Sc4Ta2C3S3 in C2/c, #15 by r2SCAN meta-GGA → conventional cell volume (Z = 4) 692.6 Å³
AgZnPS2O2 in C2, #5 by HSE06 hybrid DFT → conventional cell volume 256.6 Å³, number of atoms in the cell 14
Cs3RbTlAl3S8 in Cc by r2SCAN meta-GGA → conventional cell volume 1857 Å³, number of atoms in the cell 64
γ-CuTi-type ZrAg by DFT (PBEsol) → conventional cell volume 77.52 Å³, number of formula units Z 2, volume per atom 19.38 Å³
Rb3Ca2BiO6 in C2/m by r2SCAN meta-GGA → conventional cell volume (24 atoms) 404.6 Å³, volume per atom 16.86 Å³
PbHOBr in P6_3mc, #186 by HSEsol+SOC → conventional cell volume (Z = 2) 156.0 Å³, volume per atom 19.50 Å³
HfSSe in C2/m, #12 by r²SCAN+D3(BJ) → conventional cell volume 285.7 Å³, number of atoms in the cell 12, volume per atom 23.80 Å³
TaNb3Ge2Se2 in C2 by DFT (PBE) → conventional cell volume 284.4 Å³, number of formula units Z 2, volume per atom 17.78 Å³
Na2Li in Cmcm, #63 by DFT (PBEsol) → conventional cell volume 370.5 Å³, number of atoms in the cell 12
In3GaAl2P6 in C222, #21 by HSE06 hybrid DFT → conventional cell volume (24 atoms) 548.8 Å³
Co4RuNi in P-6m2 by MACE-MPA-0 (machine-learned potential) → conventional cell volume 69.04 Å³, number of formula units Z 1
ZrTa7 in P4/mmm by DFT (PBEsol) → conventional cell volume (Z = 1) 145.0 Å³
YSn3As4 in R-3m by r2SCAN meta-GGA → conventional cell volume (hexagonal axes) 583.2 Å³, number of formula units Z 3
Ca2ScSi2 in P4/mbm, #127 by r2SCAN meta-GGA → conventional cell volume 238.9 Å³, number of atoms in the cell 10, volume per atom 23.89 Å³
AlB4N4As in Cm, #8 by rev-vdW-DF2 → conventional cell volume 239.3 Å³, number of atoms in the cell 20
ordered HgSn0.5Si0.5As2 in I-4, #82 by DFT-LDA → conventional cell volume 406.9 Å³, number of atoms in the cell 16, volume per atom 25.43 Å³